Calculated properties

Ta2O5 in Cmmm, started as Cmmm; HSE06; a-axis lattice constant: 3.836 Å; lattice constant b: 13.02 Å; lattice constant c: 3.849 Å; calculated density: 7.634 g cm⁻³; average nearest-neighbor distance: 1.931 Å; shortest Ta nearest-neighbor distance: 1.897 Å; vs lab value: Ta2O5 (α, orthorhombic (low)): density = 8.3 g/cm³
ScAl3B8 in P6/mmm; r2SCAN; calculated density: 3.349 g cm⁻³; average nearest-neighbor distance: 1.949 Å; a-axis lattice constant: 6.052 Å; lattice constant c: 3.320 Å; average distance between Sc and its 12 nearest neighbours: 2.430 Å; average distance between Al and its 12 nearest neighbours: 2.404 Å
PbAl2Te4(310) surface in P4/nbm; r2SCAN+rVV10; surface energy: 0.32 J/m^2
Hf2ZrNi4As4 in Pm; r2SCAN; ρ × λ (worst axis): 188 ×10⁻¹⁶ Ω m²
BaSrInSbO6 in F-43m; r2SCAN; main component V_zz of the EFG tensor at Ba: 0.00 ×10²¹ V/m²; main component V_zz of the EFG tensor at Sr: 0.00 ×10²¹ V/m²; main component V_zz of the EFG tensor at In: 0.00 ×10²¹ V/m²; main component V_zz of the EFG tensor at Sb: 0.00 ×10²¹ V/m²; main component V_zz of the EFG tensor at O: 10.2 ×10²¹ V/m²; electric field gradient asymmetry η at the oxygen nucleus: 0.15
RhSi3P3 in P1; r2SCAN; average QTAIM charge of Rh: -0.49 e; average QTAIM charge of Si: 0.92 e; average QTAIM charge of P: -0.76 e
Hf5ZnSn3 in P63/mcm; r2SCAN; Fermi-level density of states g(E_F) in the presence of SOC: 0.64 per eV per atom
lithium niobate-type ZnGeO3; r2SCAN; average volume of zinc atoms by Bader partitioning: 8.8 Å^3; average volume of germanium atoms by Bader partitioning: 6.1 Å^3; average volume of oxygen atoms by Bader partitioning: 10.8 Å^3
YRh2Ga3 in Cmcm; r2SCAN; main component V_zz of the EFG tensor at Y: -5.97 ×10²¹ V/m²; electric field gradient asymmetry η at the yttrium nucleus: 0.16; main component V_zz of the EFG tensor at Rh: -4.50 ×10²¹ V/m²; electric field gradient asymmetry η at the rhodium nucleus: 0.81
CrPt6Zn in P4/mmm; r2SCAN; PDOS(E_F) of chromium 3d orbitals per eV per atom of Cr: 2.64; PDOS(E_F) of platinum 5d orbitals per eV per atom of Pt: 1.05; PDOS(E_F) of zinc 3d orbitals per eV per atom of Zn: 0.013
Ba2Ca2SnTe5 in C2, H interstitial (H_i); r2SCAN, against HSE06's band edges; donor level below the CBM: 1.35 eV; energy of the defect's acceptor level (E_VBM = 0): 0.84 eV; ionization energy of the deepest defect level, measured from the nearer band edge: 0.84 eV; H⁺ interstitial formation energy at the valence band edge: 0.82 eV
LiPbCeSe3 in P2_1/m; r2SCAN+rVV10; ΔE_f: -1.44 eV/atom